2H Cu3Al martensite was studied in DFT (r2SCAN), where its RMS atomic displacement (Cu, a axis, 298 K) equals 0.078 Å, its √⟨u_b²⟩ of Cu at 298 K equals 0.080 Å, its root-mean-square displacement of copper along the c axis at 298 K equals 0.080 Å, its RMS atomic displacement (Al, a axis, 298 K) equals 0.077 Å, its √⟨u_b²⟩ of Al at 298 K equals 0.079 Å and its root-mean-square displacement of aluminum along the c axis at 298 K equals 0.080 Å.
Within r²SCAN+rVV10, Cl9 Cs5 Nb2 S4 in Immm is found to have an RMS atomic displacement (S, a axis, 298 K) of 0.128 Å, a √⟨u_b²⟩ of S at 298 K of 0.164 Å, a root-mean-square displacement of sulfur along the c axis at 298 K of 0.133 Å, an RMS atomic displacement (Cl, a axis, 298 K) of 0.158 Å, a √⟨u_b²⟩ of Cl at 298 K of 0.143 Å and a root-mean-square displacement of chlorine along the c axis at 298 K of 0.147 Å.
Ba2V2O7 (barium pyrovanadate) in P-1 was studied in DFT (r2SCAN), where its RMS atomic displacement (O, a axis, 298 K) equals 0.124 Å, its √⟨u_b²⟩ of O at 298 K equals 0.123 Å and its root-mean-square displacement of oxygen along the c axis at 298 K equals 0.115 Å.